crystal  space group  theory  result
Rh₃IrYCa  R3m, #160  HSEsol  cell volume (hexagonal axes) 306.3 Å³; number of atoms in the cell 18
Ga₄NiCa  Cmcm, #63  LDA  unit cell volume 388.6 Å³; number of atoms in the cell 24
rutile magnesium fluoride  P4₂/mnm, #136  PET-OMAD-S (machine-learned potential)  unit-cell volume (6 atoms) 65.92 Å³
Hg₂SSe  P3m1, #156  PBEsol  unit cell volume 109.0 Å³; number of formula units Z 1; volume per atom 27.25 Å³
SnGeO₄  I4₁md, #109  r2SCAN+D3(BJ)  cell volume V 255.3 Å³; number of formula units Z 4
MnAs (manganese arsenide)  F4̄3m, #216  PBEsol  cell volume V 167.1 Å³; number of formula units Z 4
Ba7SrCa8La8Bi8O48  F222  r2SCANh  volume of the conventional unit cell 4906 Å³; number of formula units Z 4
TaNbRu2Cu4  Pmm2  r²SCAN  volume of the conventional unit cell 109.2 Å³; number of atoms in the cell 8
Sr₃UO₆ (tristrontium uranate)  P2₁/c, #14  r²SCAN  volume of the unit cell 323.2 Å³; number of formula units Z 2; volume per atom 16.16 Å³
PtNi2  Immm  PBE  volume of the unit cell (Z = 2) 75.75 Å³; volume per atom 12.63 Å³
GaIn₃Se₃S  P3m1, #156  PET-OMat-S+D3(BJ) (machine-learned potential)  unit cell volume 219.4 Å³; number of atoms in the cell 8; volume per atom 27.42 Å³
GaAlS₂Te  Cm, #8  PET-OMat-S (machine-learned potential)  cell volume 257.1 Å³; number of atoms in the cell 10
NiCo₄Ru  Amm2, #38  PBEsol  volume of the conventional unit cell (12 atoms) 130.7 Å³
ReTi₁₆Pb₁₅O₄₈  Cm, #8  r²SCAN  unit cell volume (160 atoms) 2107 Å³
AlB₅P₅As  Pm, #6  PET-OMat-S (machine-learned potential)  unit cell volume (Z = 1) 161.3 Å³; volume per atom 13.44 Å³
LiAlS₂ (lithium aluminum disulfide)  P4̄m2, #115  PBEsol+D3(BJ)  unit-cell volume (4 atoms) 75.37 Å³
LaCaN₂H  R3m, #160  PBEsol  unit cell volume (hexagonal axes, 15 atoms) 208.4 Å³
HfGaAlMgO₆  R3, #146  r2SCAN+rVV10  cell volume (hexagonal axes, 30 atoms) 300.3 Å³
In₇AuBa₂  P4̄m2, #115  r²SCAN  cell volume V 292.6 Å³; number of formula units Z 1; volume per atom 29.26 Å³
NiBe₃KF₉  P6̄c2, #188  PBE+U  volume of the conventional unit cell (Z = 2) 371.3 Å³; volume per atom 13.26 Å³
AlTa₇  Pm3̄, #200  r²SCAN  cell volume (8 atoms) 142.8 Å³; volume per atom 17.85 Å³
AlGa₃InP₃As₂  C222, #21  HSE06  volume of the unit cell 892.9 Å³; number of formula units Z 4; volume per atom 22.32 Å³
Re4AsS8Br2  P-1  r2SCAN+rVV10  unit-cell volume 662.4 Å³; number of atoms in the cell 30
Cr2Ga3Si  P4mm  r²SCAN  cell volume 1117 Å³; number of formula units Z 12
IrKSb  P4/nmm, #129  r2SCAN+rVV10  volume of the unit cell 160.0 Å³; number of formula units Z 2; volume per atom 26.66 Å³
WHf  P4/mmm, #123  MACE-MPA-0 (machine-learned potential)  cell volume V 37.64 Å³; number of atoms in the cell 2
Nb₄Hf₂Ge₆Sb₅Te  P4/nmm, #129  r²SCAN  conventional cell volume (Z = 2) 726.1 Å³; volume per atom 20.17 Å³
YCu  Cmcm  optB88-vdW  cell volume V 173.1 Å³; number of atoms in the cell 8
AuSbF₆  P1̄, #2  r²SCAN  unit-cell volume 131.2 Å³; number of atoms in the cell 8
PdBa₂  P4₂/mnm, #136  r²SCAN  cell volume V (6 atoms) 270.0 Å³
Sn₄Y₉Se₁₀  Cmmm, #65  r²SCAN  unit cell volume 1196 Å³; number of atoms in the cell 46; volume per atom 25.99 Å³
NiPt₃Fe₂  P4/mmm, #123  r²SCAN  unit cell volume 81.90 Å³; number of formula units Z 1; volume per atom 13.65 Å³